DFT results

According to BLYP, monoclinic HfO₂ (space group P2₁/c) has a cell volume of 145.7 Å³ and a number of atoms in the cell of 12.
According to PET-OMAD-S (machine-learned potential), orthorhombic GeAs₂S₂Te₂ (space group Imm2) has a unit cell volume of 334.5 Å³, a number of atoms in the cell of 14 and a volume per atom of 23.89 Å³.
At the MACE-MPA-0 (machine-learned potential) level, hexagonal TaC (space group P6₃/mmc) shows a volume of the unit cell of 52.50 Å³ and a number of atoms in the cell of 4.
According to r2SCAN+rVV10, rhombohedral InYMgSiO₆ (space group R3) has a unit cell volume (hexagonal axes) of 304.4 Å³ and a number of formula units Z of 3.
According to BEEF-vdW, tetragonal MoNb₃Ti₄N₄ (space group I4mm) has a unit cell volume (Z = 2) of 305.1 Å³ and a volume per atom of 12.71 Å³.
According to MACE-MPA-0 (machine-learned potential), δ-TiCu (space group P4/mmm) has a cell volume V (Z = 1) of 28.86 Å³ and a volume per atom of 14.43 Å³.
According to PET-OMat-S (machine-learned potential), CuIn2PSe2 (space group I-4m2) has a cell volume of 308.3 Å³ and a number of atoms in the cell of 12.
According to MACE-MPA-0 (machine-learned potential), trigonal ZnCaO₂ (space group P3₁21) has a conventional cell volume (12 atoms) of 172.9 Å³.
At the r2SCAN+rVV10 level, Li2PbI4 (space group Cmmm) shows a cell volume V (14 atoms) of 468.0 Å³.
According to LDA, zinc-blende InSb has a conventional cell volume (8 atoms) of 270.2 Å³.
At the r2SCAN+U+rVV10 level, Magnéli phase V5O9 (space group P-1) shows a cell volume V of 281.4 Å³, a number of atoms in the cell of 28 and a volume per atom of 10.05 Å³.
At the rVV10 level, rhombohedral CrBr₃ shows a unit cell volume (hexagonal axes, Z = 6) of 645.1 Å³.
According to EAM (force field), Pd5PtCu2 (space group I4/mmm) has a unit cell volume of 225.2 Å³ and a number of atoms in the cell of 16.
According to PBEsol, Ti2Mo3WC3 (space group P3m1) has a unit cell volume (9 atoms) of 110.6 Å³.
According to r2SCAN, SrAu2MgGe (space group Imm2) has a unit cell volume (10 atoms) of 222.2 Å³ and a volume per atom of 22.22 Å³.
At the PET-OMat-S (machine-learned potential) level, tetragonal V₈MoNb₃ (space group P4̄m2) shows a volume of the unit cell of 180.8 Å³, a number of atoms in the cell of 12 and a volume per atom of 15.07 Å³.